Q: What does r2SCAN+U give for wurtzite MgO (P63mc)?
A: The cell volume (4 atoms) is 47.16 Å³ and the volume per atom is 11.79 Å³.

Q: What does PBEsol give for MgPtCuGa (F-43m)?
A: The cell volume is 229.8 Å³, the number of atoms in the cell is 16 and the volume per atom is 14.36 Å³.

Q: What does PBE give for cubic Sr4Bi3 (I-43d, cubic)?
A: The cell volume is 1063 Å³ and the number of atoms in the cell is 28.

Q: What does r2SCAN give for Cu3Ag (C2/m)?
A: The cell volume is 207.4 Å³ and the number of formula units Z is 4.

Q: What does r2SCAN give for Hf2Ta6N7 (Fm-3m)?
A: The cell volume (Z = 4) is 690.0 Å³.

Q: What does PET-OMat-S (machine-learned potential) give for ScAlN2 (P3m1)?
A: The cell volume is 50.37 Å³ and the number of formula units Z is 1.

Q: What does PET-OMAD-S (machine-learned potential) give for trigonal CsPbIrH6 (P3m1, trigonal)?
A: The cell volume (9 atoms) is 138.4 Å³.

Q: What does r2SCAN give for MgNbFe2 (Fm-3m) (remark: doubtful)?
A: The cell volume (16 atoms) is 243.1 Å³.

Q: What does LDA give for Al3As2Sb (I-4m2)?
A: The cell volume is 290.9 Å³ and the number of formula units Z is 2.

Q: What does PBE give for orthorhombic MgAu2SiS4 (Pmn21, orthorhombic)?
A: The cell volume is 374.3 Å³, the number of formula units Z is 2 and the volume per atom is 23.39 Å³.

Task: estimate the r2SCAN+U+rVV10 result for orthorhombic CuVMoI6 (Fdd2, orthorhombic).
Answer: cell volume (72 atoms) 2503 Å³

Task: estimate the r2SCAN result for monoclinic NiPd7B4 (Cm, monoclinic).
Answer: cell volume 296.9 Å³, number of formula units Z 2 and volume per atom 12.37 Å³

Task: estimate the r2SCAN+rVV10 result for orthorhombic NbPd3Te3 (Pmmn, orthorhombic).
Answer: cell volume 325.6 Å³ and number of atoms in the cell 14

Q: What does r2SCAN give for orthorhombic Al3BAs3Sb (Amm2, orthorhombic)?
A: The cell volume is 350.2 Å³, the number of atoms in the cell is 16 and the volume per atom is 21.89 Å³.

Task: estimate the r2SCAN result for tetragonal SrCd4Ge3 (P4/mmm, tetragonal) (remark: doubtful).
Answer: cell volume (8 atoms) 189.9 Å³ and volume per atom 23.74 Å³

Q: What does r2SCAN+U give for orthorhombic GdNiO3?
A: The cell volume is 217.0 Å³ and the number of formula units Z is 4.

Q: What does PBE give for cinnabar HgTe?
A: The cell volume (6 atoms) is 202.8 Å³.

Task: estimate the r2SCAN result for NiGe (Pm-3m).
Answer: cell volume (Z = 1) 25.30 Å³

Task: estimate the LDA result for FeB-type LaSi (Pnma, orthorhombic).
Answer: cell volume 194.0 Å³ and number of atoms in the cell 8

Q: What does LDA give for orthorhombic Ta2Ru3 (Fmmm, orthorhombic)?
A: The cell volume (Z = 4) is 301.5 Å³.

Q: What does r2SCAN give for HfCo4Cu (F-43m)?
A: The cell volume (Z = 4) is 301.9 Å³ and the volume per atom is 12.58 Å³.

Q: What does rev-vdW-DF2 give for cubic MgGa3 (Pm-3m, cubic)?
A: The cell volume is 73.72 Å³, the number of atoms in the cell is 4 and the volume per atom is 18.43 Å³.

Task: estimate the rev-vdW-DF2 result for tetragonal LaPdGe2Si (I4mm, tetragonal).
Answer: cell volume 201.7 Å³, number of formula units Z 2 and volume per atom 20.17 Å³

Q: What does SevenNet-l3i5 (machine-learned potential) give for monoclinic BaCaTi2O6 (Cm, monoclinic)?
A: The cell volume is 253.9 Å³ and the number of formula units Z is 2.

Task: estimate the PET-OMAD-S (machine-learned potential) result for trigonal Al2PAs (P3m1, trigonal).
Answer: cell volume (4 atoms) 86.54 Å³ and volume per atom 21.64 Å³

Q: What does LDA give for trigonal In2Ga3AlSb6 (P3m1, trigonal)?
A: The cell volume (Z = 1) is 359.0 Å³ and the volume per atom is 29.92 Å³.

Q: What does MACE-MPA-0 (machine-learned potential) give for rhombohedral LaYNi7 (R3m, rhombohedral)?
A: The cell volume (hexagonal axes) is 792.5 Å³ and the number of atoms in the cell is 54.

Task: estimate the HSE06 result for monoclinic Ga4Al2N4SbP (Cm, monoclinic).
Answer: cell volume (24 atoms) 350.0 Å³ and volume per atom 14.58 Å³

Q: What does MACE-MPA-0 (machine-learned potential) give for monoclinic MnTeO3 (P21/c, monoclinic) (remark: not the ground state; doubtful: it relaxed to a cell whose proportions differ from the given one's by over 8%)?
A: The cell volume (Z = 4) is 379.5 Å³ and the volume per atom is 18.97 Å³.

Q: What does HSE06 give for CdPbF6 (R-3) (remark: doubtful: it relaxed to a cell whose proportions differ from the given one's by over 8%)?
A: The cell volume (hexagonal axes, Z = 3) is 426.8 Å³.

Q: What does r2SCAN give for monoclinic GaTaO4 (C2/m, monoclinic)?
A: The cell volume is 299.3 Å³, the number of formula units Z is 4 and the volume per atom is 12.47 Å³.

Q: What does r2SCAN give for tetragonal TaW6Co (P4/mmm, tetragonal)?
A: The cell volume (8 atoms) is 125.3 Å³.